CdB2PbO6 in R-3, -1.2% biaxial strain in the (10-10) plane by PBEsol -> static dielectric constant 12.4
SnGe2SiO8 in P-4 by PBEsol -> static dielectric constant 5.7
KLiMnO2 in C2/m, #12 by r2SCAN+U and HSE06 -> static dielectric constant 9.5
Mg6SiO8 in Fm-3m by PBEsol -> static dielectric constant 8.7
Cs2NaYbF6 in Fm-3m by PBEsol -> static dielectric constant 8.3
Bi12SnO20 in I23, #197 by r2SCAN -> static dielectric constant 39.4
Al3InN4 in P-43m, #215 by r2SCAN+D4 -> static dielectric constant 8.9
MnIn2GaO6 in P1, #1 by r2SCAN+U and HSE06 -> static dielectric constant 14.6